We ran r²SCAN on Ca<sub>2</sub>Mg<sub>3</sub>Au<sub>2</sub> (No. 12) and found that its average Bader charge of Ca is 1.35 e, its average Bader charge of Mg is 1.07 e and its average Bader charge of Au is -2.96 e.
We ran r2SCAN+rVV10 on lutetium oxide bromide (No. 129) and found that its √⟨u²⟩ per Cartesian component for Lu at 298 K is 0.080 Å, its √⟨u²⟩ per Cartesian component for O at 298 K is 0.084 Å and its √⟨u²⟩ per Cartesian component for Br at 298 K is 0.116 Å.
We ran r2SCAN+rVV10 on HgSn<sub>2</sub>Br<sub>4</sub> (No. 9) and found that its Sn–Br nearest-neighbor distance is 2.76 Å and its Hg–Sn nearest-neighbor distance is 2.87 Å.
We ran HSE on ZnFeAlO4 (Imma) and found that its theoretical energy band gap is 3.01 eV.